Task: estimate the r²SCAN result for hexagonal As₂CoHf₃Zr₃ (space group P6̄2m, No. 189).
Answer: Hf-site V_zz -12.4 ×10²¹ V/m², electric field gradient asymmetry η at the hafnium nucleus 0.23, size of the Hf NMR quadrupolar coupling C_Q 1011 MHz, highest-frequency Hf NQR line 215 MHz, Zr-site V_zz -5.38 ×10²¹ V/m² and electric field gradient asymmetry η at the zirconium nucleus 0.88

Q: What does r²SCAN give for orthorhombic MoNi₂Rh (space group Pmm2, No. 25)?
A: The density of electronic states at ε_F is 0.69 per eV per atom.